DFT results

1. Cl [Cmce]: rev-vdW-DF2 total energy with respect to the P21/c structure -9.16 meV atom⁻¹